Calculations on O on N's site in Cs2Pd(N3)4 (P21/c) (site 4e at 0.23 0.52 0.08) with r²SCAN with HSE06 band edges yield a zero-phonon transition energy for electron capture by the q = +1 defect of 1.53 eV and a classical barrier height Eb for radiationless electron capture at defect charge +1 of 0.13 eV.

Calculations on interstitial Li in BaCO3 (Pmmn) with r²SCAN with HSE06 band edges (remark: further charges may be stable) yield a ZPL for capture of a valence-band hole (initial charge state 0) of 4.74 eV, a relaxation energy E_rel (hole capture, initial charge 0) of 2.20 eV, a mean energy of the phonons coupled to hole capture by a centre of charge 0 of 95 meV, a lower bound on the electron–phonon coupling strength (Huang–Rhys S) for hole capture at defect charge 0 of 23.1, a classical NMP hole-capture barrier (initial charge state 0) of 0.74 eV and a vertical emission energy for radiative hole capture by the 0 state of 2.55 eV.

With r²SCAN+rVV10 with HSE06 band edges, we obtain for a nickel-for-arsenic substitution in InAsSe3 (C2/m) (remark: further charges may be stable) a zero-phonon transition energy for electron capture by the q = 0 defect of 0.66 eV, a reorganisation energy λ for electron capture by a centre of charge 0 of 0.34 eV, an average phonon energy for electron capture in charge state 0 of 18 meV, a lower-bound Huang-Rhys factor for capture of an electron by the defect with charge 0 of 19.0 and a classical barrier height Eb for radiationless electron capture at defect charge 0 of 0.07 eV.

With r²SCAN with HSE06 band edges, we obtain for Sc vacancy in Cu2ScInO4 (P-3m1) (remark: further charges may be stable) a zero-phonon transition energy for electron capture by the q = -2 defect of 0.91 eV, a reorganisation energy λ for electron capture by a centre of charge -2 of 0.57 eV, an average phonon energy for electron capture in charge state -2 of 62 meV, a lower-bound Huang-Rhys factor for capture of an electron by the defect with charge -2 of 9.2 and a classical barrier height Eb for radiationless electron capture at defect charge -2 of 0.05 eV.

Calculations on a hafnium vacancy in Hf3O3N2 (Cmcm) (Wyckoff 4c, x = 0, y = 0.19, z = 0.25) with r²SCAN with HSE06 band edges yield a ZPL for capture of a valence-band hole (initial charge state -1) of 2.50 eV, a relaxation energy E_rel (hole capture, initial charge -1) of 1.00 eV, a mean energy of the phonons coupled to hole capture by a centre of charge -1 of 95 meV, a lower bound on the electron–phonon coupling strength (Huang–Rhys S) for hole capture at defect charge -1 of 10.5, a classical NMP hole-capture barrier (initial charge state -1) of 0.56 eV and a vertical emission energy for radiative hole capture by the -1 state of 1.50 eV.

Calculations on an arsenic-for-sulfur substitution in hexagonal gallium(II) sulfide with r²SCAN+rVV10 with HSE06 band edges yield a zero-phonon transition energy for electron capture by the q = 0 defect of 1.78 eV, a reorganisation energy λ for electron capture by a centre of charge 0 of 0.34 eV, an average phonon energy for electron capture in charge state 0 of 23 meV, a lower-bound Huang-Rhys factor for capture of an electron by the defect with charge 0 of 14.9, a classical barrier height Eb for radiationless electron capture at defect charge 0 of 1.53 eV and an Eem (radiative e⁻ capture, initial charge 0) of 1.44 eV.

With r²SCAN+rVV10 with HSE06 band edges, we obtain for a tellurium-on-tantalum antisite defect in Ta6O13(TeO3)2 (P6_3/m) a ZPL for capture of a valence-band hole (initial charge state -1) of 2.26 eV, a relaxation energy E_rel (hole capture, initial charge -1) of 0.94 eV, a mean energy of the phonons coupled to hole capture by a centre of charge -1 of 65 meV, a lower bound on the electron–phonon coupling strength (Huang–Rhys S) for hole capture at defect charge -1 of 14.4, a classical NMP hole-capture barrier (initial charge state -1) of 0.46 eV and a vertical emission energy for radiative hole capture by the -1 state of 1.32 eV.

With r²SCAN with HSE06 band edges, we obtain for a nitrogen interstitial in Zn2TaN3 (Cmc2_1) a zero-phonon transition energy for electron capture by the q = +1 defect of 2.11 eV, a reorganisation energy λ for electron capture by a centre of charge +1 of 0.58 eV, an average phonon energy for electron capture in charge state +1 of 110 meV, a classical barrier height Eb for radiationless electron capture at defect charge +1 of 1.01 eV, an Eem (radiative e⁻ capture, initial charge +1) of 1.53 eV and a full width at half maximum of the emission band at 300 K for electron capture at charge +1 of 0.60 eV.

Calculations on an aluminum-for-tin substitution in TiSn3O8 (Immm) (on the 2b lattice site at 0, 0.5, 0.5) with HSE06 yield a zero-phonon transition energy for electron capture by the q = 0 defect of 3.16 eV, a reorganisation energy λ for electron capture by a centre of charge 0 of 1.45 eV, an average phonon energy for electron capture in charge state 0 of 53 meV, a lower-bound Huang-Rhys factor for capture of an electron by the defect with charge 0 of 27.1, a classical barrier height Eb for radiationless electron capture at defect charge 0 of 0.51 eV and an Eem (radiative e⁻ capture, initial charge 0) of 1.72 eV.

Calculations on a phosphorus-for-chromium substitution in chromium(VI) oxide (CrO3) (Ama2) with r²SCAN+rVV10 with HSE06 band edges yield a ZPL for capture of a valence-band hole (initial charge state -1) of 2.28 eV, a relaxation energy E_rel (hole capture, initial charge -1) of 0.74 eV, a mean energy of the phonons coupled to hole capture by a centre of charge -1 of 76 meV, a classical NMP hole-capture barrier (initial charge state -1) of 0.79 eV, a vertical emission energy for radiative hole capture by the -1 state of 1.53 eV and a PL band width W(300 K) for hole capture by the -1 state of 0.59 eV.

With r²SCAN with HSE06 band edges, we obtain for an oxygen interstitial in cristobalite-type boron phosphate (remark: further charges may be stable) a ZPL for capture of a valence-band hole (initial charge state -1) of 4.81 eV, a relaxation energy E_rel (hole capture, initial charge -1) of 2.62 eV, a vertical emission energy for radiative hole capture by the -1 state of 2.18 eV and a PL band width W(300 K) for hole capture by the -1 state of 1.02 eV.

Calculations on a tin-for-arsenic substitution in Ba3As2P4O16 (C2/c) with r²SCAN with HSE06 band edges (remark: further charges may be stable) yield a zero-phonon transition energy for electron capture by the q = 0 defect of 3.84 eV, a reorganisation energy λ for electron capture by a centre of charge 0 of 1.64 eV, an average phonon energy for electron capture in charge state 0 of 63 meV, a lower-bound Huang-Rhys factor for capture of an electron by the defect with charge 0 of 26.1, a classical barrier height Eb for radiationless electron capture at defect charge 0 of 0.74 eV and an Eem (radiative e⁻ capture, initial charge 0) of 2.20 eV.